Calculated properties

Within DFT (PBEsol), monoclinic CuO (space group C2/c) (remark: the same as without the splitting, since it is a metal in PBEsol) is found to have a highest phonon frequency as q → 0 including the nonanalytic term of 541 cm-1.

Within HSEsol, corundum-type Mg4Ta2O9 (space group P-3c1) is found to have a highest phonon frequency as q → 0 including the nonanalytic term of 840 cm-1.